Calculated properties

## KSnAs (P6$_{3}$mc)
AFQMC on cohesion (with the RPA's size correction) results
cohesive energy by AFQMC: 2.89 eV per atom
share of the cohesive energy that comes from correlation: 53 %

## PbGe(AsO$_{4}$)$_{2}$ (C2/m)
AFQMC on cohesion (with the RPA's size correction) results
cohesive energy by AFQMC: 4.47 eV per atom
share of the cohesive energy that comes from correlation: 51 %